Calculations on C13H21ClO4 [P-1, No. 2] with r²SCAN+rVV10 shifted to the HSE06 gap yield a 589 nm refractive index along an indicatrix axis inclined at 54° to a of 1.57, a refractive index (589 nm, 26° from c) of 1.62 and an index of refraction at 35° to the b-axis for a wavelength of 589 nm of 1.64.
Calculations on BOF [Cm] with r²SCAN+rVV10 shifted to the HSE06 gap yield a 589 nm refractive index along an indicatrix axis inclined at 42° to a of 1.38, a refractive index (589 nm, 47° from c) of 1.48 and a refractive index along the b axis at 589 nm of 1.54.
With r²SCAN+rVV10 shifted to the HSE06 gap, we obtain for Rb2PbHg2Se4 [C2/m] a 589 nm refractive index along an indicatrix axis inclined at 29° to a of 3.05, a refractive index (589 nm, 48° from c) of 3.14 and a refractive index along the b axis at 589 nm of 3.40.
With r²SCAN+rVV10 shifted to the HSE06 gap, we obtain for Ce2 Cs3 Sc1 Te6 [C2/m, No. 12] a n(589 nm, E ⊥ ab) of 2.33, a refractive index along the b axis at 589 nm of 2.48 and a refractive index at 589 nm for light polarized along a of 2.48.
Calculations on C12H16F4O4 [P-1, No. 2] with r²SCAN+rVV10 shifted to the HSE06 gap yield a refractive index (589 nm, 32° from c) of 1.52, a 589 nm refractive index along an indicatrix axis inclined at 50° to a of 1.58 and an index of refraction at 26° to the b-axis for a wavelength of 589 nm of 1.61.
With r²SCAN+rVV10 shifted to the HSE06 gap, we obtain for Bi1 In1 S2 [R3m, No. 160] an ordinary refractive index at 589 nm of 4.46 and a refractive index nc at 589 nm of 4.88.
With r²SCAN+rVV10 shifted to the HSE06 gap, we obtain for C7H8N2O2 [Cc, No. 9] a refractive index (589 nm, 22° from c) of 1.55, a refractive index along the b axis at 589 nm of 2.10 and a 589 nm refractive index along an indicatrix axis inclined at 19° to a of 3.10.
With r²SCAN+U shifted to the HSE06 gap, we obtain for Ca2 Cr2 O5 [Ima2, No. 46] a refractive index at 589 nm for light polarized along a of 2.34, a refractive index along the b axis at 589 nm of 2.02 and a refractive index nc at 589 nm of 2.03.